compound & symmetry & functional & energy position of the first unoccupied 4f state from r²SCAN+U [eV] & position of the highest occupied 4f level (r2SCAN+U) [eV] \\
\hline
EuB2O3F2 & P6_3cm, hexagonal & r²SCAN+U, with Eu²⁺ and U = 5 eV & 13.7 & 2.8 \\
LiEuGaS3 & C2/m & r²SCAN+U, with Eu²⁺ and U = 5 eV & 10.8 & 0.5 \\